{"compound": "bixbyite In2O3", "space_group": "Ia-3", "system": "Ti on In's site next to a vacancy of In", "method": "r2SCAN", "remark": "the host may rearrange around Ti_In–v_In(+2); the host may rearrange around Ti_In–v_In(+1)", "(2+/1+) charge transition level above the VBM [eV]": -0.04}
{"compound": "trigonal Mg₅SeTe₄", "space_group": "No. 156", "method": "r2SCAN+rVV10 shifted to the HSE06 gap", "computed optical absorption onset relative to E_g [eV]": 0.33, "direct absorption edge (α = 10 μm⁻¹) [eV]": 4.37, "direct contribution to the absorption coefficient at 589 nm [per μm]": 0.00, "photovoltaic efficiency limit of a 0.5 μm film from direct optical transitions [%]": 3.9}
{"compound": "orthorhombic Au₆BaSr₅", "space_group": "No. 65", "method": "r2SCAN", "visible light transmittance of a 10 nm film [%]": 64, "width of the hyperbolic frequency range [eV]": 0.00, "average interband ε₂ between 800 and 2500 nm": 7.8}
{"compound": "InGa2Sb3", "space_group": "C2221", "method": "r2SCAN", "V/N [Å^3/atom]": 31}
{"compound": "triclinic BBaTe₃", "space_group": "No. 1", "method": "r2SCAN", "CBM effective mass [m₀]": 1.53}
{"compound": "Sr3Pt2Sn4", "space_group": "C2/m", "method": "r2SCAN", "lightness (L*)": 80, "color coordinate a*": -1, "CIELAB b*": 6, "CIE 1976 a,b chroma": 6}
{"compound": "hexagonal CaGe₃Ir₆Si", "space_group": "No. 187", "method": "r2SCAN", "plasma frequency ω_p [eV]": 3.41, "root-mean-square Fermi velocity [×10⁵ m/s]": 4.70, "ρ_0λ product [×10⁻¹⁶ Ω m²]": 20.9, "lowest Drude plasma frequency [eV]": 3.35, "largest principal value of ω_p [eV]": 3.44, "product of resistivity and electron mean free path along the most favourable axis [×10⁻¹⁶ Ω m²]": 20.2}
{"compound": "monoclinic AuSb₃Sn₂", "space_group": "No. 8", "method": "optPBE-vdW", "remark": "doubtful: it includes the strain energy of another functional's geometry", "ΔE_f [eV atom⁻¹]": 0.0}
{"compound": "rhombohedral AsSnY₂", "space_group": "No. 166", "method": "r2SCAN+rVV10", "C_abs/V of a small sphere in water (400–700 nm) [μm²/μm³]": 19, "C_abs/V of a small sphere in water (700–1350 nm) [μm²/μm³]": 7.9}
{"compound": "CuBe2AlTe4", "space_group": "Pmn21", "method": "HSE06+D3", "ΔE_f [eV atom⁻¹]": -0.4}
{"compound": "Tc2MnSi", "space_group": "Fm-3m", "method": "r2SCAN", "crystallographic density D_x [g/cm^3]": 8.96, "energy above the convex hull of competing phases [meV per atom]": -100, "cohesive energy per atom [eV atom⁻¹]": 5.53, "D(E_F) [per eV per atom]": 0.47}
{"compound": "Bi2Se2S", "space_group": "R3m", "method": "r2SCAN+rVV10", "energy above the convex hull [meV per atom]": 23, "cohesive energy per atom [eV atom⁻¹]": 3.14, "crystallographic density D_x [g/cm^3]": 7.19, "formation enthalpy with spin-orbit coupling [eV atom⁻¹]": -0.310}
{"compound": "orthorhombic Al₂S₄Sr", "space_group": "No. 70", "system": "Mg_{Al}, site 32h at 0.08 0.3 0.25, in the growth that favours it most", "method": "r2SCAN with HSE06 band edges", "remark": "further charges may be stable", "defect formation energy of the +3 charge state for E_F at the valence band edge [eV]": 0.30, "defect formation energy of the +1 charge state for E_F at the valence band edge [eV]": 0.51, "defect formation energy of the 0 charge state for E_F at the valence band edge [eV]": 1.37, "defect formation energy of the -1 charge state for E_F at the valence band edge [eV]": 2.45}
{"compound": "orthorhombic Ag₃Ba₄Ga", "space_group": "No. 25", "method": "r2SCAN", "ε″ (interband, 0.5 eV)": 56, "ε″ (interband, 0.75 eV)": 37, "ε″ (interband, 1 eV)": 26, "ε″ (interband, 1.25 eV)": 20, "ε″ (interband, 1.5 eV)": 16, "ε″ (interband, 2 eV)": 8.2}
{"compound": "orthorhombic Au₂Mg₅Y", "space_group": "No. 71", "method": "r2SCAN", "Y 4d partial density of states at the Fermi level per eV per Y atom": 1.17, "Au 5d partial density of states at the Fermi level per eV per Au atom": 0.051}
{"compound": "La2CoMnO6", "space_group": "R-3", "system": "(11-20) surface, 5.5 Å film", "method": "PBEsol", "E_surf [J m⁻²]": 1.1}
{"compound": "Cs2NbSeS2", "space_group": "C2/m", "method": "HSE06", "computed energy gap [eV]": 1.8}
{"compound": "tetragonal CuO₇Si₂Sr₂", "space_group": "No. 113", "method": "r2SCAN and HSE06", "remark": "signs depend on the cell's orientation", "d14 coefficient [pC/N]": 6.0, "d36 coefficient [pC/N]": -3.9}
{"compound": "tetragonal Au₃Sc₄Zn", "space_group": "No. 123", "method": "PBEsol", "bulk elastic modulus [GPa]": 107}
{"compound": "monoclinic CsO₁₁UV₃", "space_group": "No. 14", "method": "r2SCAN+rVV10", "b-axis electron effective mass [m₀]": 1.2, "m_e* along c [m₀]": 1.5}
{"compound": "orthorhombic FeO₁₄P₄Sb", "space_group": "No. 33", "method": "r2SCAN+U", "occupation n_3p per P atom": 1.1, "phosphorus 3p band centre (filled states only, valence band top at zero) [eV]": -5.55, "occupation n_2p per O atom": 5.1, "oxygen 2p band centre (filled states only, valence band top at zero) [eV]": -3.02}
{"compound": "monoclinic Co₂CrMn₅Mo₄", "space_group": "No. 12", "method": "SevenNet-l3i5 (machine-learned potential)", "arithmetic mean of the Voigt and Reuss shear moduli [GPa]": 74.22, "modulus of elasticity (Hill average) [GPa]": 195.3, "Hill-averaged Poisson ratio": 0.316, "polycrystalline P-wave velocity [km s⁻¹]": 5.476, "v_t (polycrystal) [km s⁻¹]": 2.842, "Debye temperature (elastic) [K]": 408.4}
{"compound": "tetragonal Ba₄Sb₄Ti", "space_group": "No. 137", "method": "r2SCAN+rVV10 and r2SCAN", "dominant Raman mode frequency [cm^-1]": 101, "percentage share of the strongest Raman line in the spectrum's area": 28, "scattering efficiency per unit path length and solid angle of the strongest Raman peak [×10⁻⁹ per cm per sr]": 3000, "differential Raman cross section per unit volume summed over all lines [×10⁻⁹ per cm per sr]": 11000, "directionally averaged high-frequency permittivity": 9.09}
{"compound": "orthorhombic AlO₄V", "space_group": "No. 63", "method": "r2SCAN", "average self-force constant of Al [N/m]": 265, "average self-force constant of V [N/m]": 812, "average self-force constant of O [N/m]": 286}
{"compound": "trigonal Mn₂Os₇", "space_group": "No. 164", "method": "r2SCAN", "V/N [Å^3/atom]": 14}
{"compound": "tetragonal Al₂VZn", "space_group": "No. 123", "method": "r2SCAN", "unscreened Drude plasma energy [eV]": 3.71, "lowest volume plasmon energy E_p [eV]": 16.43, "solar absorptivity of the opaque material [%]": 47, "visible light transmittance of a 10 nm film [%]": 25, "average interband ε₂ between 800 and 2500 nm": 28}
{"compound": "YAuOS", "space_group": "Cmme", "system": "-1% biaxial strain in the (001) plane", "method": "PBEsol", "V/N [Å^3/atom]": 17}
{"compound": "SrScNpO6", "space_group": "P-31c", "method": "r2SCAN shifted to the HSE06 gap + SOC", "refractive index in the long-wavelength limit": 2.01, "high-frequency dielectric constant": 4.05, "real refractive index (589 nm)": 2.09, "Δn (long-wavelength limit)": 0.160, "birefringence at a wavelength of 589 nm": 0.183, "V-number": 16}
{"compound": "triclinic Ag₂AlAsS₄", "space_group": "No. 1", "method": "r2SCAN", "remark": "signs depend on the cell's orientation", "second-harmonic generation coefficient d22 [pm/V]": -43.1, "second-harmonic generation coefficient d14 [pm/V]": 26.6, "second-harmonic generation coefficient d31 [pm/V]": -11.3, "second-harmonic generation coefficient d23 [pm/V]": -10.3, "second-harmonic generation coefficient d12 [pm/V]": -9.59, "second-harmonic generation coefficient d32 [pm/V]": 9.32}
{"compound": "Ti4VMoC3N3", "space_group": "R3m", "method": "r2SCAN", "shear modulus [GPa]": 219, "Young's modulus E [GPa]": 529}
{"compound": "orthorhombic AuNSr₂", "space_group": "No. 63", "system": "neutral Va_{N}, N-rich", "method": "r2SCAN", "E_form [eV]": 0.7}
{"compound": "rhombohedral Br₂FNd", "space_group": "No. 160", "method": "r2SCAN+rVV10", "remark": "4f levels left out", "energy above the convex hull [meV per atom]": 0.0, "crystallographic density D_x [g/cm^3]": 5.24}